Pd7Mo (space group C2/m) was studied in r2SCAN, where its shear modulus equals 75 GPa and its Young's modulus equals 201 GPa.

Within r2SCAN+rVV10, IrNiSe4 (space group C2/m) is found to have a shear modulus of 31.9 GPa, a Young's modulus of 82.5 GPa, a Poisson ratio of 0.29, a density of 8.22 g/cm³, a hydrostatic bulk modulus of 57.4 GPa and a universal anisotropy index of 2.2.

Bi2AsS2 (space group C2/m) was studied in r2SCAN+rVV10, where its shear modulus equals 22.7 GPa, its Young's modulus equals 57.0 GPa, its Poisson ratio equals 0.25, its density equals 7.19 g/cm³, its hydrostatic bulk modulus equals 37.3 GPa and its universal anisotropy index equals 1.2.

Within r2SCAN, YbCu4Al8 (space group I4/mmm) is found to have a shear modulus of 75.4 GPa, a Young's modulus of 184 GPa, a Poisson ratio of 0.22, a density of 5.52 g/cm³, a hydrostatic bulk modulus of 111 GPa and a universal anisotropy index of 0.02.

CaMg3Cu8 (space group R3m) was studied in r2SCAN, where its shear modulus equals 39.0 GPa, its Young's modulus equals 103 GPa, its Poisson ratio equals 0.32, its density equals 5.83 g/cm³, its hydrostatic bulk modulus equals 93.8 GPa and its universal anisotropy index equals 0.21.

Pd2Rh5Mn (space group I4/mmm) was studied in r2SCAN, where its shear modulus equals 105 GPa, its Young's modulus equals 273 GPa, its Poisson ratio equals 0.30, its density equals 11.6 g/cm³, its hydrostatic bulk modulus equals 225 GPa and its universal anisotropy index equals 0.53.

Within r2SCAN+rVV10, Sr3SbBO3 (space group P6_3/mmc) is found to have a shear modulus of 40 GPa and a Young's modulus of 98 GPa.

PdIrMg4La2 (space group Amm2) was studied in r2SCAN, where its shear modulus equals 25.8 GPa, its Young's modulus equals 67.7 GPa, its Poisson ratio equals 0.31, its density equals 6.00 g/cm³, its hydrostatic bulk modulus equals 59.8 GPa and its universal anisotropy index equals 1.5.